| Compound | Space group | Functional | Remark | Result |
|---|---|---|---|---|
| rhombohedral Sr3Rh2Cu | #167 | r²SCAN | - | elastic tensor component C11 73.0 GPa; elastic tensor component C12 27.6 GPa; elastic tensor component C13 34.0 GPa; elastic tensor component C33 121 GPa; elastic tensor component C44 17.4 GPa; elastic tensor component C14 0.0 GPa |
| hexagonal AgCm3SnS7 | #173 | r²SCAN | - | mean atoms-in-molecules (AIM) charge on Ag 0.27 e; ⟨q_Bader⟩(Cm) 1.90 e; mean atoms-in-molecules (AIM) charge on Sn 1.61 e; mean atoms-in-molecules (AIM) charge on S -1.08 e |
| orthorhombic Ti3NbC4 | #65 | r²SCAN | without LO-TO splitting | ω_max(Γ) 759 1/cm |
| YRh4Ge2 | Pnma | r²SCAN | - | mean atomic volume 16 A^3/atom |
| orthorhombic ytterbium thioaluminate (YbAl2S4) | #66 | r²SCAN | - | root-mean-square displacement of Yb along one axis at 0 K 0.041 Å; root-mean-square displacement of Al along one axis at 0 K 0.052 Å; root-mean-square displacement of S along one axis at 0 K 0.053 Å |
| In0.875Al0.125Sb–In0.9375Ga0.0625As0.1875Sb0.8125 heterointerface grown on In0.5625Ga0.4375Sb(001) | - | HSE06 with spin–orbit coupling | a layer has next to no gap | conduction band offset (In0.9375Ga0.0625As0.1875Sb0.8125 relative to In0.875Al0.125Sb) -0.384 eV; valence band offset (In0.875Al0.125Sb relative to In0.9375Ga0.0625As0.1875Sb0.8125) 0.052 eV; theoretical band gap of In0.875Al0.125Sb 0.344 eV; theoretical band gap of In0.9375Ga0.0625As0.1875Sb0.8125 0.013 eV |
| spinel cadmium ferrite | #227 | r2SCAN+U | - | electric field gradient (EFG) Vzz at cadmium nuclei 0.57 ×10²¹ V/m²; cadmium electric field gradient (EFG) asymmetry parameter 0.15; electric field gradient (EFG) Vzz at iron nuclei -3.99 ×10²¹ V/m²; iron electric field gradient (EFG) asymmetry parameter 0.10; electric field gradient (EFG) Vzz at oxygen nuclei 0.77 ×10²¹ V/m²; oxygen electric field gradient (EFG) asymmetry parameter 0.53 |
| Rb2HoYS4 | P2/m | HSE06 | 4f levels left out | theoretical direct band gap 3.23 eV |
| CsAlP2TeS6 | C2 | r2SCAN+rVV10 shifted to the HSE06 gap | - | long-wavelength index of refraction 2.27; high-frequency dielectric constant ε∞ 5.16; real part of the complex refractive index at 589 nm 2.42; long-wavelength Δn 0.277; double refraction for 589 nm light 0.386; Abbe number 10 |
| La3PrZr4O14 | R-3m | r²SCAN | - | hole effective mass in the ab plane 1.9 m0; c-axis hole effective mass 1.7 m0 |
| tetragonal Sc4HfIn5 | #123 | r²SCAN | - | elastic tensor component C11 122 GPa; elastic tensor component C12 56.6 GPa; elastic tensor component C13 55.8 GPa; elastic tensor component C33 127 GPa; elastic tensor component C44 65.4 GPa; elastic tensor component C66 48.2 GPa |
| monoclinic magnesium metastannate (MgSnO3) | #11 | PET-OMat-S (machine-learned potential) | - | lowest q = 0 optical phonon frequency ν_opt (minus sign if imaginary) 88.58 1/cm |